DFT results

r2SCAN+rVV10 with HSE06 band edges gives the potassium chloride (001)/platinum (001) interface an electron barrier of 3.53 eV.

HSE06 predicts that orthorhombic SrAg$_{2}$PbF$_{8}$ (Pmmm, no. 47) has a calculated least direct gap of 1.05 eV, a calculated band gap with spin-orbit coupling of 0.99 eV and a calculated least direct gap with spin-orbit coupling of 1.01 eV.

r2SCAN predicts that orthorhombic Zr$_{3}$NiIr$_{2}$Ga$_{2}$Al (Amm2, no. 38) (remark: metallic, and in good metals electrons carry most of the heat) has a bulk over shear modulus of 2.52, a longitudinal sound speed of 5.14 km/s, a transverse sound speed of 2.62 km/s, a mean sound speed of 2.94 km/s, a Debye temperature of 342 K and a minimum lattice thermal conductivity of 0.88 W/(m K).

r2SCAN with HSE06 band edges gives S on O's site in BiTeO4 (C2) (site 4c at 0.1 0.3 0.36, in the growth that favours it most) (remark: further charges may be stable) a formation energy with Fermi level in mid gap of 4.66 eV.

r2SCAN gives tetragonal Y$_{5}$Ru$_{4}$In (P4/mmm, no. 123) a permittivity at 633 nm (ε1) of -1.9 and a permittivity at 633 nm (ε2) of 13.

r2SCAN shifted to the HSE06 gap predicts that orthorhombic YVIr$_{2}$Sb$_{2}$ (Pmn2$_{1}$, no. 31) has a calculated onset above band gap of 0.63 eV, an onset of direct absorption at 10 per μm of 1.91 eV, a direct absorption at 589 nm of 23 per μm and an efficiency of an ideal solar cell 0.5 μm thick by direct absorption of 15.9 %.

r2SCAN predicts that CaRh4In6 (I-42m) has a calculated band gap of 0.0 eV.

r2SCAN predicts that hexagonal La$_{3}$BeCrS$_{7}$ (P6$_{3}$, no. 173) has a hole mass (in the ab plane) of 1.4 m_e and a hole mass (along c) of 0.81 m_e.

r2SCAN predicts that monoclinic Fe$_{2}$CoNi (P2/m, no. 10) has an energy of formation of -0.1 eV/atom.

PBEsol predicts that monoclinic MgLaPt (C2/m, no. 12) (at 2 GPa) has a density of states within about 0.2 eV of the Fermi level of 0.723 states/eV per atom.

r2SCAN + spin-orbit coupling predicts that orthorhombic tin(II) oxide (Cmce, no. 64) has a undoped conductivity over relaxation time (900 K) of 0.00047 ×10¹⁸ per Ω m s.

r2SCAN predicts that YAlGe2 (I4/mmm) has an elastic constant (C11) of 142 GPa, an elastic constant (C12) of 48.7 GPa, an elastic constant (C13) of 40.5 GPa, an elastic constant (C33) of 83.4 GPa, an elastic constant (C44) of 51.6 GPa and an elastic constant (C66) of 50.6 GPa.

r2SCAN gives monoclinic Ti$_{6}$C$_{3}$O$_{2}$ (001) (C2/m, no. 12) a work function of 4.2 eV.

r2SCAN + spin-orbit coupling gives mobile holes (h⁺) in monoclinic Li$_{2}$B$_{2}$Se$_{5}$ (C2/c, no. 15) a Seebeck coefficient at 600 K (doping 1e+18 per cm³) of 660 μV/K, a Seebeck coefficient at 600 K (doping 1e+19 per cm³) of 464 μV/K, a Seebeck coefficient at 600 K (doping 1e+20 per cm³) of 278 μV/K and a Seebeck coefficient at 600 K (doping 1e+21 per cm³) of 132 μV/K.

DD-RSH-CAM predicts that Mg on Ga's site in Ga(IO3)3 (P63) has a transition level above valence band (+1/0) of 1.51 eV, a transition level below conduction band (+1/0) of 4.78 eV, a transition level above valence band (0/-1) of 1.85 eV and a transition level below conduction band (0/-1) of 4.44 eV.

r2SCAN gives Pb4Mg2Ge2SeS7 (Fmm2) (remark: doubtful: the cell and its end members may not have kept one structure) an energy of mixing from Pb2MgGeS4 and Pb2MgGeSe4 in the Pmm2 structure of 3.139 meV/atom.

r2SCAN predicts that tetragonal Ti$_{2}$MoRh$_{9}$ (P4/mmm, no. 123) has an electrons per atom (filled shells, Ti 3d) of 2.7, a band centre from the Fermi level (filled shells, Ti 3d) of -2.43 eV, an electrons per atom (filled shells, Mo 4d) of 5.0, a band centre from the Fermi level (filled shells, Mo 4d) of -3.37 eV, an electrons per atom (filled shells, Rh 4d) of 8.2 and a band centre from the Fermi level (filled shells, Rh 4d) of -3.00 eV.

r2SCAN+U predicts that monoclinic Ca$_{2}$NiPtO$_{6}$ (C2/m, no. 12) has a field gradient Vzz (Ca) of -2.84 ×10²¹ V/m², a field gradient's asymmetry (Ca) of 0.49, a quadrupole coupling size (Ca) of 2.80 MHz, a highest NQR line (Ca) of 0.585 MHz, a field gradient Vzz (Ni) of 0.94 ×10²¹ V/m² and a field gradient's asymmetry (Ni) of 0.31.

r2SCAN predicts that monoclinic Li$_{3}$Dy$_{2}$ErS$_{6}$ (C2/m, no. 12) has a volume of 20 Å³/atom.

r2SCAN+rVV10 predicts that Tl6SeSF2 (P1) has a mean Bader charge (Tl) of 0.58 e, a mean Bader charge (Se) of -0.88 e, a mean Bader charge (S) of -0.97 e and a mean Bader charge (F) of -0.81 e.

PBEsol predicts that tetragonal TiGeO$_{4}$ (I$\bar{4}$m2, no. 119) (+1.2% biaxial strain in the (001) plane) has a lowest optical phonon at the zone centre (negative if imaginary) of 178.6 cm⁻¹, a mean lattice thermal conductivity at 300 K of 19.63 W/(m K) and a lattice thermal conductivity along the c axis at 300 K of 16.07 W/(m K).

HSE06 predicts that trigonal BaSnTeO$_{6}$ (P$\bar{3}$1c, no. 163) has an electronic permittivity of 3.12, a refractive index of 1.77, a birefringence of 0.125, a reflectance below the gap of 0.077 and an electronic polarisability of 14.2 Å³ per formula unit.

r2SCAN+rVV10 gives LiTlCa2Cl6 (R3) an electron mass (in the ab plane) of 1.3 m_e and an electron mass (along c) of 0.83 m_e.

r2SCAN predicts that monoclinic calcium sulphite (P2$_{1}$/c, no. 14) has an electron density of states mass of 5.0 m_e, an effective density of conduction states at 300 K of 2.8e+20 per cm³, a distance to the next conduction band of 0.10 eV, a hole mass of 4.8 m_e, a hole density of states mass of 12 m_e and an effective density of valence states at 300 K of 1e+21 per cm³.